Computed values

Compound & Space group & Theory & Result \\
\hline
ordered GeS0.75Se0.25 & No. 12 & SevenNet-l3i5 (machine-learned potential) & volume of the conventional unit cell 334.5 Å³; number of atoms in the cell 16 \\
rhodium monoboride (RhB) & No. 109 & DFT-r2SCAN & volume of the conventional unit cell (Z = 4) 81.99 Å³; volume per atom 10.25 Å³ \\
Cu2In3Al & P4/mmm & DFT-r2SCAN & volume of the conventional unit cell (6 atoms) 112.4 Å³ \\
Rb3Au3Zn4 & No. 164 & DFT-r2SCAN & volume of the conventional unit cell 296.0 Å³; number of atoms in the cell 10 \\
Ac3CoMn2O9 & No. 164 & r2SCAN+U & volume of the conventional unit cell 185.1 Å³; number of formula units Z 1 \\
orthorhombic PtSi & Pnma & DFT-PBEsol & volume of the conventional unit cell 119.1 Å³; number of atoms in the cell 8 \\
Ti2CuAl & Cmmm & optB88-vdW & volume of the conventional unit cell 122.2 Å³; number of formula units Z 2; volume per atom 15.28 Å³ \\
chalcopyrite copper indium diselenide & No. 122 & DFT-r2SCAN & volume of the conventional unit cell 393.2 Å³; number of atoms in the cell 16 \\
In4BiSb3 & No. 215 & DFT (LDA) & volume of the conventional unit cell (8 atoms) 275.9 Å³ \\
calcium tungstate (CaWO4) & No. 88 & PET-OMat-S (machine-learned potential) & volume of the conventional unit cell 325.7 Å³; number of atoms in the cell 24; volume per atom 13.57 Å³ \\
Li2MgCdP2 & No. 122 & DFT-r2SCAN & volume of the conventional unit cell 440.4 Å³; number of formula units Z 4 \\
beryllium fluoride (BeF2) & No. 57 & rev-vdW-DF2 & volume of the conventional unit cell (Z = 4) 128.4 Å³ \\
Rb3Cd2Cl4F3 & No. 44 & r2SCAN+rVV10 & volume of the conventional unit cell 585.8 Å³; number of formula units Z 2 \\
ordered AuGaSe1.5Te0.5 & No. 5 & SOGGA & volume of the conventional unit cell 392.5 Å³; number of atoms in the cell 16 \\
HfMoS3Te & No. 156 & rev-vdW-DF2 & volume of the conventional unit cell (6 atoms) 129.0 Å³ \\
AuSb & No. 11 & DFT-PBEsol & volume of the conventional unit cell 87.55 Å³; number of atoms in the cell 4 \\
MgIn3 & No. 139 & DFT-PBE & volume of the conventional unit cell 203.7 Å³; number of formula units Z 2 \\
Pr3SiBr5 & No. 12 & r2SCAN+rVV10 & volume of the conventional unit cell 1197 Å³; number of atoms in the cell 36; volume per atom 33.26 Å³ \\
InYO3 & No. 156 & revPBE & volume of the conventional unit cell (5 atoms) 67.74 Å³ \\
Mn2TiSe4 & P-1 & PET-OMat-S (machine-learned potential) & volume of the conventional unit cell 140.0 Å³; number of atoms in the cell 7 \\
LaZnCl5 & No. 15 & r2SCAN+rVV10 & volume of the conventional unit cell 869.7 Å³; number of atoms in the cell 28; volume per atom 31.06 Å³ \\
Hf2GeSb & No. 194 & DFT-r2SCAN & volume of the conventional unit cell 175.9 Å³; number of formula units Z 2 \\
Ca5BiPO2 & No. 8 & mBEEF & volume of the conventional unit cell 427.0 Å³; number of atoms in the cell 18 \\
PbSb2O6-type strontium metaantimonate & No. 162 & MACE-MPA-0 (machine-learned potential) & volume of the conventional unit cell 135.4 Å³; number of formula units Z 1 \\